Ta3V3Ni16Si7 (Fmm2, #42)
functional: r2SCAN
net magnetic moment: 1.46 μB per formula unit